{"compound": "Tc2OBr4Cl2", "space_group": "C2/m", "method": "r2SCAN+rVV10", "conventional cell volume (18 atoms) [Å³]": 433.3}
{"compound": "Ta3Ni3IrB2", "space_group": "Amm2", "method": "DFT-PBE", "conventional cell volume [Å³]": 221.9, "number of atoms in the cell": 18, "volume per atom [Å³]": 12.33}
{"compound": "Ir4Hg3Si", "space_group": "I4/mmm", "method": "optB88-vdW", "conventional cell volume [Å³]": 267.4, "number of formula units Z": 2}
{"compound": "RhAsS", "space_group": "Pmn21", "method": "MACE-MPA-0+D3(BJ) (machine-learned potential)", "conventional cell volume (Z = 2) [Å³]": 100.7, "volume per atom [Å³]": 16.78}
{"compound": "CrRuO4", "space_group": "P2/c", "method": "r2SCAN+U", "conventional cell volume [Å³]": 120.8, "number of atoms in the cell": 12}
{"compound": "Ba2FeNbO6 (barium iron niobate)", "space_group": "P4/mmm", "method": "DFT-PBEsol", "remark": "not the ground state", "conventional cell volume [Å³]": 131.7, "number of formula units Z": 1}
{"compound": "TiMo2Cr2", "space_group": "Cmcm", "method": "DFT-r2SCAN", "conventional cell volume [Å³]": 283.0, "number of atoms in the cell": 20}
{"compound": "CuC2H6SeCl", "space_group": "P21/c", "method": "HSE06+D3", "conventional cell volume [Å³]": 513.0, "number of formula units Z": 4}
{"compound": "SrCO3 (strontium carbonate)", "space_group": "R3m", "method": "r2SCAN+rVV10", "conventional cell volume (hexagonal axes) [Å³]": 187.1, "number of formula units Z": 3}
{"compound": "Sr2NiRh2", "space_group": "Cmce", "method": "DFT-PBEsol", "conventional cell volume [Å³]": 422.0, "number of formula units Z": 4}
{"compound": "HfTiMnPt", "space_group": "P4mm", "method": "r2SCAN+rVV10", "conventional cell volume (4 atoms) [Å³]": 61.72}
{"compound": "Zr2AgNiCu2In2", "space_group": "P-4m2", "method": "optPBE-vdW", "conventional cell volume (Z = 1) [Å³]": 139.1}
{"compound": "TlBeF5", "space_group": "I-4", "method": "r2SCAN+rVV10", "conventional cell volume (Z = 2) [Å³]": 176.3}
{"compound": "CeZr", "space_group": "R-3m", "method": "PET-OMat-S (machine-learned potential)", "conventional cell volume (hexagonal axes) [Å³]": 153.4, "number of formula units Z": 3}
{"compound": "ScInN2", "space_group": "P4/mmm", "method": "WC", "conventional cell volume (4 atoms) [Å³]": 47.91}
{"compound": "HfZr2Ag", "space_group": "P4/mmm", "method": "r2SCAN+D3(BJ)-ATM", "conventional cell volume (4 atoms) [Å³]": 84.61}
{"compound": "YZrGa", "space_group": "I4/mmm", "method": "DFT-r2SCAN", "conventional cell volume [Å³]": 285.0, "number of atoms in the cell": 12}
{"compound": "BiSbF", "space_group": "P-1", "method": "r2SCAN+rVV10", "conventional cell volume [Å³]": 1645, "number of formula units Z": 22}
{"compound": "Sc2AlSi2", "space_group": "Immm", "method": "DFT-HSE06", "conventional cell volume (Z = 2) [Å³]": 174.3}
{"compound": "CrTaN2", "space_group": "R-3m", "method": "PET-OMat-S (machine-learned potential)", "conventional cell volume (hexagonal axes, Z = 3) [Å³]": 116.0}
{"compound": "MgCuAgI4", "space_group": "I-4", "method": "GFN1-xTB (tight binding)", "conventional cell volume [Å³]": 487.2, "number of atoms in the cell": 14}
{"compound": "trigonal tellurium", "method": "CHGNet 0.3.0 (machine-learned potential)", "remark": "doubtful: it relaxed to a cell whose proportions differ from the given one's by over 8%", "conventional cell volume [Å³]": 114.8, "number of atoms in the cell": 3, "volume per atom [Å³]": 38.27}
{"compound": "WMo3O12", "space_group": "Amm2", "method": "r2SCAN+rVV10", "conventional cell volume [Å³]": 391.0, "number of formula units Z": 2}
{"compound": "FrTlCl3", "space_group": "Fm-3m", "method": "DFT-PBEsol", "conventional cell volume (40 atoms) [Å³]": 1355, "volume per atom [Å³]": 33.88}
{"compound": "Fe2O(PO4)", "space_group": "P4122", "method": "r2SCAN+U", "conventional cell volume (Z = 4) [Å³]": 360.3, "volume per atom [Å³]": 11.26}
{"compound": "KTl2Br3", "space_group": "Immm", "method": "DFT-HSE06", "conventional cell volume (12 atoms) [Å³]": 457.0, "volume per atom [Å³]": 38.08}
{"compound": "NaReN2", "space_group": "P-6m2", "method": "r2SCANh", "conventional cell volume (4 atoms) [Å³]": 41.56}
{"compound": "ZrSnO4", "space_group": "I41/a", "method": "DFT (LDA)", "conventional cell volume (24 atoms) [Å³]": 265.8}
{"compound": "Tm3CS2", "space_group": "Immm", "method": "DFT-r2SCAN", "conventional cell volume (Z = 2) [Å³]": 222.7}
{"compound": "V4C", "space_group": "Pm-3m", "method": "DFT-PBEsol", "conventional cell volume [Å³]": 61.06, "number of formula units Z": 1}
{"compound": "SrW5Ge3", "space_group": "P21/m", "method": "DFT-r2SCAN", "conventional cell volume [Å³]": 1370, "number of formula units Z": 8}
{"compound": "Ca2ZnP2", "space_group": "I4/mmm", "method": "DFT-PBEsol", "conventional cell volume (10 atoms) [Å³]": 249.6}